Computed values

Compound & Space group & Case & Method & Result \\
\hline
SrLa2GeN & P4/mmm & - & r²SCAN+rVV10 & shear modulus μ 44.2 GPa; Young's modulus (Y) 109 GPa; Poisson ratio 0.24; ρ 5.90 g cm⁻³; incompressibility K 69.2 GPa; universal anisotropy index A^U 0.22 \\
Co2(AsO4)Cl & P21/m & - & hybrid DFT (HSE06) & high-frequency dielectric constant 3.44; RI 1.85; Δn 0.062; below-gap reflectance 0.090; electronic part of the polarisability (α$_{el}$) 12.1 Å³ per formula unit \\
Co-Pd compound CoPd & R$\bar{3}$m & external pressure of 6 GPa & PBEsol+DMFT & largest persistent d-electron local moment in the paramagnet 1.830 μ_B; largest instantaneous d-electron local moment 1.944 μ_B \\
palladium tin antimonide Pd$_4$SnSb$_3$ & Imm2 & (101) surface & DFT (r2SCAN) & γ$_{surf}$ 0.84 J/m2 \\